r²SCAN+rVV10 gives BaPd2Sb2 in I4/mmm a number of 5p electrons per antimony atom in filled states of 3.7 and a centre of gravity of the occupied Sb 5p states with respect to the Fermi energy of -3.24 eV.
r²SCAN gives KBeAcF6 in P2_1/m a number of 2p electrons per fluorine atom in filled states of 5.6 and an occupied F 2p band center relative to the valence band maximum of -1.13 eV.
r²SCAN gives NaSr4Sb3O12 in P2_1/c a number of 5s electrons per antimony atom in filled states of 0.7, an occupied Sb 5s band center relative to the valence band maximum of -7.58 eV, a number of 5p electrons per antimony atom in filled states of 1.1, an occupied Sb 5p band center relative to the valence band maximum of -4.21 eV, a number of 2p electrons per oxygen atom in filled states of 5.2 and an occupied O 2p band center relative to the valence band maximum of -1.72 eV.
r²SCAN gives Cu3NbTe2S2 in Cmm2 a number of 5p electrons per tellurium atom in filled states of 4.4, an occupied Te 5p band center relative to the valence band maximum of -2.84 eV, a number of 3p electrons per sulfur atom in filled states of 4.6 and an occupied S 3p band center relative to the valence band maximum of -3.97 eV.
r²SCAN gives La3Fe2Si7 in Cmmm a number of 3p electrons per silicon atom in filled states of 2.7 and a centre of gravity of the occupied Si 3p states with respect to the Fermi energy of -3.03 eV.
r²SCAN predicts that Pt2MnIn in I4/mmm has a number of 5d electrons per platinum atom in filled states of 9.1, a centre of gravity of the occupied Pt 5d states with respect to the Fermi energy of -3.71 eV, a number of 3d electrons per manganese atom in filled states of 5.5, a centre of gravity of the occupied Mn 3d states with respect to the Fermi energy of -3.29 eV, a number of 5s electrons per indium atom in filled states of 1.2 and a centre of gravity of the occupied In 5s states with respect to the Fermi energy of -7.02 eV.
r²SCAN gives Y2AuAl in Amm2 a number of 4d electrons per yttrium atom in filled states of 2.0, a centre of gravity of the occupied Y 4d states with respect to the Fermi energy of -1.88 eV, a number of 5d electrons per gold atom in filled states of 9.5, a centre of gravity of the occupied Au 5d states with respect to the Fermi energy of -5.11 eV, a number of 3p electrons per aluminum atom in filled states of 2.6 and a centre of gravity of the occupied Al 3p states with respect to the Fermi energy of -1.84 eV.
r²SCAN gives VCu5Al2 in P4/mmm a number of 3d electrons per vanadium atom in filled states of 4.0, a centre of gravity of the occupied V 3d states with respect to the Fermi energy of -1.79 eV, a number of 3d electrons per copper atom in filled states of 9.7, a centre of gravity of the occupied Cu 3d states with respect to the Fermi energy of -3.59 eV, a number of 3p electrons per aluminum atom in filled states of 2.9 and a centre of gravity of the occupied Al 3p states with respect to the Fermi energy of -3.75 eV.
r²SCAN gives Zr6RuRh5 in Cmmm a number of 4d electrons per zirconium atom in filled states of 2.9, a centre of gravity of the occupied Zr 4d states with respect to the Fermi energy of -3.06 eV, a number of 4d electrons per ruthenium atom in filled states of 7.4, a centre of gravity of the occupied Ru 4d states with respect to the Fermi energy of -2.83 eV, a number of 4d electrons per rhodium atom in filled states of 8.3 and a centre of gravity of the occupied Rh 4d states with respect to the Fermi energy of -3.28 eV.
r²SCAN predicts that AgAl(SeO3)2 in Pna2_1 has a number of 2p electrons per oxygen atom in filled states of 5.0 and an occupied O 2p band center relative to the valence band maximum of -3.43 eV.
r²SCAN predicts that Ba2RhGa2 in C2/m has a number of 5p electrons per barium atom in filled states of 5.9, a centre of gravity of the occupied Ba 5p states with respect to the Fermi energy of -13.92 eV, a number of 4d electrons per rhodium atom in filled states of 8.6, a centre of gravity of the occupied Rh 4d states with respect to the Fermi energy of -2.14 eV, a number of 4s electrons per gallium atom in filled states of 1.5 and a centre of gravity of the occupied Ga 4s states with respect to the Fermi energy of -5.98 eV.
r²SCAN gives Hf3Co2RhGa3 in P-62m a number of 4s electrons per gallium atom in filled states of 1.1, a centre of gravity of the occupied Ga 4s states with respect to the Fermi energy of -7.14 eV, a number of 4p electrons per gallium atom in filled states of 2.4 and a centre of gravity of the occupied Ga 4p states with respect to the Fermi energy of -3.07 eV.